Calculations on Li2Se2AsPS2 [Pm] with PET-MAD-S 1.6 (machine-learned potential) yield a unit cell volume of 486.5 Å³ and a number of atoms in the cell of 24. Calculations on LiGd2S3 [C2/c] with r²SCAN yield a unit cell volume of 508.6 Å³ and a number of formula units Z of 4. Calculations on Ag2CdSiS4 [I-42m] with PET-OMat-S (machine-learned potential) yield a unit cell volume (16 atoms) of 364.6 Å³. With GGA-PBEsol, we obtain for CsCl-type OsSi a unit cell volume of 25.37 Å³, a number of atoms in the cell of 2 and a volume per atom of 12.69 Å³. Calculations on Li2SiTeSe2 [Cmc2_1] with PET-OMat-S+D3(BJ) (machine-learned potential) yield a unit cell volume (Z = 4) of 575.8 Å³ and a volume per atom of 23.99 Å³. With r2SCAN+D3, we obtain for monoclinic HfO2 [P21/c] a unit cell volume (Z = 4) of 137.3 Å³. With SCAN+rVV10, we obtain for LaAuZnAs2 [P3m1] a unit cell volume of 110.7 Å³, a number of formula units Z of 1 and a volume per atom of 22.15 Å³. With HSE, we obtain for Ca2CdSb2 [Cmc2_1] a unit cell volume (Z = 4) of 602.4 Å³. Calculations on LiZnB2 [P-6m2] with SevenNet-l3i5 (machine-learned potential) yield a unit cell volume of 41.10 Å³ and a number of atoms in the cell of 4. With r2SCAN+rVV10, we obtain for NaFeF3 [Cmcm] a unit cell volume of 228.4 Å³, a number of atoms in the cell of 20 and a volume per atom of 11.42 Å³. With BEEF-vdW, we obtain for Ti2Bi5S12 [C2/m] a unit cell volume of 949.5 Å³ and a number of atoms in the cell of 38. With r2SCAN+rVV10, we obtain for MnPSe3 [R-3] a unit cell volume (hexagonal axes, 30 atoms) of 703.2 Å³. With GFN1-xTB (tight binding), we obtain for ordered GaAs0.8Sb0.2 [I-4m2] a unit cell volume of 500.9 Å³ and a number of atoms in the cell of 20. With RPBE, we obtain for K2IBr [P4/mmm] a unit cell volume of 186.1 Å³ and a number of formula units Z of 1. With HSE, we obtain for ZnHg4SSeTe3 [Cm] a unit cell volume of 611.5 Å³ and a number of atoms in the cell of 20. With LDA, we obtain for MgZnO2 [I-42d] a unit cell volume of 185.1 Å³ and a number of formula units Z of 4.